1. Ge3Si [P3m1]: PET-OMat-S (machine-learned potential) volume of the unit cell 91.49 Å³, number of formula units Z 1, volume per atom 22.87 Å³
2. triclinic Be2Zn3CdS4Te2 [P1]: PET-MAD-S 1.6+D3(BJ) (machine-learned potential) volume of the unit cell 249.6 Å³, number of formula units Z 1, volume per atom 20.80 Å³
3. Y11Co4Zn9 [Cmmm]: r2SCAN volume of the unit cell (48 atoms) 1014 Å³, volume per atom 21.12 Å³
4. TiTaSi [P4/nmm]: optB88-vdW volume of the unit cell 100.7 Å³, number of formula units Z 2
5. cubic YAgAuAl [F-43m]: r2SCAN volume of the unit cell 312.5 Å³, number of atoms in the cell 16, volume per atom 19.53 Å³
6. rhombohedral KTiSe2 [R3m]: PET-OMat-S (machine-learned potential) volume of the unit cell (hexagonal axes, Z = 3) 294.5 Å³
7. monoclinic Cd2Sn2PSb3 [C2]: r2SCAN volume of the unit cell 517.4 Å³, number of formula units Z 2
8. tetragonal MgCuPBr [P4/mmm]: LDA volume of the unit cell (4 atoms) 70.70 Å³
9. rhombohedral InGaN2 [R3m]: PBEsol+D3 volume of the unit cell (hexagonal axes) 161.2 Å³, number of formula units Z 3, volume per atom 13.44 Å³
10. orthorhombic YSc2InAlN5 [Imm2]: SevenNet-l3i5 (machine-learned potential) volume of the unit cell 239.5 Å³, number of formula units Z 2
11. monoclinic Pb3STeSe [C2/m]: PBEsol volume of the unit cell 697.1 Å³, number of atoms in the cell 24
12. NaLa(SO4)2 [P-1]: r2SCAN+rVV10 volume of the unit cell (Z = 2) 295.4 Å³
13. tetragonal Ni3PdPt4Pb4 [I4mm]: PBEsol volume of the unit cell (Z = 2) 415.8 Å³
14. monoclinic TlNaZn3O4 [Cm]: PBEsol volume of the unit cell (18 atoms) 248.6 Å³, volume per atom 13.81 Å³
15. HgSnZn2Te4 [C2/m]: PBEsol volume of the unit cell 407.9 Å³, number of formula units Z 2
16. rhombohedral potassium nitrate [R32]: PBE volume of the unit cell (hexagonal axes, Z = 3) 270.1 Å³